At the r2SCAN+D3(BJ) level, monoclinic BiSbSe2Te (P2_1/m) (under 1 GPa pressure) shows a cell volume per atom of 29.2 A^3/atom. According to r2SCAN with HSE06 band edges, a bismuth monovacancy (VBi) in orthorhombic SrBiO2Br (Cmcm) (in the growth limit that most favours this defect) has an E_form (EF at midgap) of 2.90 eV. According to DFT (r2SCAN), hexagonal HoMg2Cu9 (P6_3/mmc) has an unscreened Drude plasma energy of 4.65 eV, a lowest bare plasma energy over all polarisations of 3.66 eV, a lowest plasmon energy of 10.10 eV, a −ε′/ε″ (633 nm) of 1.6, a solar energy absorption of an opaque layer of 22 % and a daylight transmittance of a 10 nm film of 38 %. According to HSE06 with r2SCAN's spin-orbit shift, the 2D heterostructure WTe2/Mo0.75W0.25Te2 has a calculated band gap of Mo0.75W0.25Te2 of 1.33 eV and a calculated band gap of WTe2 of 1.14 eV. At the hybrid DFT (HSE06) level, orthorhombic CsYHgSe3 (Cmcm) shows a high-frequency dielectric constant ε∞ of 5.42, an optical refractive index of 2.33, a double refraction of 0.402, a reflectance R (hν < Eg) of 0.159 and an electronic polarizability αe of 26.4 Å³ per formula unit. According to r2SCAN+U, orthorhombic ZnMnSnO4 (Imma) has a Bader volume averaged over Zn sites of 11.5 Å3, a Bader volume averaged over Mn sites of 9.5 Å3, a Bader volume averaged over Sn sites of 10.0 Å3 and a Bader volume averaged over O sites of 13.4 Å3. According to DFT (r2SCAN), tetragonal Y6PdZn (I4/mmm) has a magnitude of CQ(Zn) of 5.14 MHz and a max. NQR freq. (Zn) of 1.54 MHz. At the r2SCAN+rVV10 level, monoclinic PbLaAgTe3 (P2_1/m) shows a Bader volume averaged over Ag sites of 21.1 Å3, a Bader volume averaged over Pb sites of 26.4 Å3, a Bader volume averaged over La sites of 23.9 Å3 and a Bader volume averaged over Te sites of 40.9 Å3.